Simulation summary

| Formula | Symmetry | Theory | Equilibrium electron-hole pair density of the undoped crystal at 900 K [per cm³] |
|---|---|---|---|
| TlTmSe2 | R-3m, no. 166 | r2SCAN+SOC | 3.8e+16 |